First-principles data

HPRb [P1, no. 1] by DFT-r2SCAN -> effective mass of electrons 0.53 m₀
Hg₂S₅SnZn₂ [C222₁, no. 20] by DFT (LDA) (remark: doubtful: the gap is so narrow that the bands may be inverted) -> effective mass of electrons 0.49 m₀
In2GaAlS4 [I-4] by DFT-r2SCAN -> effective mass of electrons 0.41 m₀
CeCl₄La₃O₄ [Pmm2, no. 25] by r²SCAN+U -> effective mass of electrons 2.00 m₀